According to PBEsol, Zn2AsI [I-42d] (temperature: 300) has a κ_lat,c (300 K, BTE, PBEsol) of 1.51 W/(m K).